DFT results

BaBPO5 [P3221] by r2SCAN → E_f -2.90 eV per atom
GaIn2Mg6 [Immm] by PBEsol → E_f -0.10 eV per atom
Ca2Zn3Sn6 [Cmcm] by r2SCAN → E_f -0.29 eV per atom
ZrNiO3 [Cmcm] by r2SCAN+U → E_f -2.72 eV per atom